Calculated properties

Formula; Space group; Theory; Remark; Result
LiNiAu6; P4/mmm; r²SCAN; -; net magnetic moment 0.00 μB/formula unit
SbOF; P21/m; PBE; -; magnetic moment per formula unit 0.00 μB
B1 LaBi; -; r²SCAN+rVV10; -; M_tot 0.00 μB per formula unit
MgHgSi2As4; I-4; r²SCANh; -; total magnetic moment 0.00 μB per formula unit
MnHgSSe; P3m1; PBE; another spin order may be lower; total magnetic moment per formula unit 4.98 μB
MgIrZn2; Fm-3m; r²SCAN; -; M_tot 0.00 μB per formula unit
ScMnCo; Imma; PBEsol; not the ground state; magnetic moment per formula unit 1.17 μB
Fe2TeSe3; Pm; r²SCAN; -; total magnetic moment per formula unit 0.01 μB
MnPt4Cu3; I4/mmm; r²SCAN; -; net magnetic moment 0.00 μB per formula unit
MgCo2O3; Cmmm; HISS; other calculations of this phase find no net moment; total spin moment 2.00 μB per formula unit
Ce3V2N6; I4/mmm; r²SCAN; -; net moment per formula unit 0.00 μB
CuMgMn4Ge2O12; P1; r²SCAN; -; net magnetic moment 5.0 μB/formula unit